Calculated properties

* tetragonal HfNbC2 in P4/mmm: PBE formation energy per atom -0.8 eV atom⁻¹